DD-RSH-CAM gives the O self-interstitial in α-Bi<sub>2</sub>O<sub>2</sub>(SeO<sub>3</sub>) (remark: further charges may be stable) a transition level ε(0/2-) measured from the VBM of 3.35 eV and a transition level ε(0/2-) measured down from the CBM of 1.53 eV. DFT-HSE06 gives Mg on Hf's site next to interstitial H in HfO2 (Pca21) (remark: the host may rearrange around Mg_Hf–H_i(+1)) a transition level ε(+/-) measured from the VBM of 1.04 eV and a transition level ε(+/-) measured down from the CBM of 5.05 eV. DFT-HSE06 gives substitutional Sn on the In site in As2 In1 K2 Li1 (Cmce) a transition level ε(+/0) measured from the VBM of 1.40 eV and a donor ionization energy (+/0) of 0.02 eV. r2SCAN with HSE06 band edges gives O on As's site in BeSiAsP (I212121) a transition level ε(+/0) measured from the VBM of 0.99 eV, a donor ionization energy (+/0) of 0.53 eV, an acceptor ionization energy (0/-) of 1.14 eV and a transition level ε(0/-) measured down from the CBM of 0.38 eV. DFT-HSE06 predicts that Sb on Nb's site in amorphous Nb2O5 (mean over sites) (remark: this method failed its lab check; a learned potential made the glass) has an acceptor ionization energy (0/-) of 3.96 eV, a transition level ε(0/-) measured down from the CBM of 0.35 eV, a transition level ε(-/2-) measured from the VBM of 2.39 eV, a transition level ε(-/2-) measured down from the CBM of 1.92 eV, a transition level ε(0/2-) measured from the VBM of 3.17 eV and a transition level ε(0/2-) measured down from the CBM of 1.14 eV. r2SCAN with HSE06 band edges gives N on Ga's site in GaAl2N3 (Cc) a transition level ε(-/2-) measured from the VBM of 4.10 eV and a transition level ε(-/2-) measured down from the CBM of 0.47 eV. DFT-HSE06 gives an O vacancy defect in In2 O6 Te1 (P321) (6g site at (0.13, 0.59, 0.27)) (remark: further charges may be stable) a transition level ε(2+/+) measured from the VBM of 2.07 eV, a transition level ε(2+/+) measured down from the CBM of 1.02 eV, a transition level ε(+/0) measured from the VBM of 2.21 eV and a donor ionization energy (+/0) of 0.88 eV. DFT-HSE06 predicts that the complex formed by substitutional B on the Si site and substitutional F on the C site in 4H-SiC has a transition level ε(2+/0) measured from the VBM of 1.76 eV and a transition level ε(2+/0) measured down from the CBM of 1.38 eV. DD-RSH-CAM gives substitutional Mg on the Lu site in M-type LuTaO<sub>4</sub> a transition level ε(3+/2+) measured from the VBM of 0.87 eV and a transition level ε(3+/2+) measured down from the CBM of 6.07 eV. r2SCAN with HSE06 band edges gives a H interstitial defect in Al1 Cu1 Se1 Te1 (Cc) (remark: further charges may be stable) a transition level ε(+/-) measured from the VBM of 0.71 eV and a transition level ε(+/-) measured down from the CBM of 1.45 eV. r2SCAN with HSE06 band edges gives substitutional Mo on the vanadium site in Ca1 O6 V2 (C2/m) a transition level ε(+/0) measured from the VBM of 3.32 eV and a donor ionization energy (+/0) of 1.18 eV. DFT-r2SCAN gives the complex formed by substitutional Na on the Mg site and substitutional Ti on the Mg site in Mg1 O1 a transition level ε(+/0) measured from the VBM of 3.04 eV and an acceptor ionization energy (0/-) of 4.67 eV.